| Formula | Symmetry | Case | Method | Valence band maximum below the vacuum level [eV] |
|---|---|---|---|---|
| rhombohedral Al4NP3 | R3m, No. 160 | (11-20) face, 7.4 Å film | DFT-r2SCAN | 5.86 |
| Ca3Cu2O5 | Immm | (010) surface, 7.6 Å film | DFT-r2SCAN | 4.10 |
| Nb2Ru3Ge2 | R3m | (01-15) surface, ending in Nb over Ru and Ge, from the bulk band edges | DFT-HSE06 | 4.00 |
| hexagonal Lu2O2Se (lutetium oxyselenide) | P63/mmc, No. 194 | (11-20) face, 5.6 Å film | DFT-r2SCAN | 5.24 |
| Ag3F8 | P21/c | (11-1) surface, ending in half a plane of F over F, Ag, half a plane of F and F, from the bulk band edges | DFT-r2SCAN | 8.95 |
| monoclinic As3SbSi2Zn2 | C2, No. 5 | (1 1 -1) face, terminated by SiAs over ZnAs, from the bulk band edges | DFT-HSE06 | 5.25 |
| cubic ordered GaAs0.75P0.25 | P-43m, No. 215 | (1 1 0) face, terminated by Ga2As2 over Ga2AsP, from the bulk band edges | DFT-r2SCAN | 5.20 |
| monoclinic Cd2Mg2Se3Te | C2, No. 5 | (1 0 1) face, terminated by Mg over Cd2TeSe3, from the bulk band edges | r2SCAN+rVV10 | 6.14 |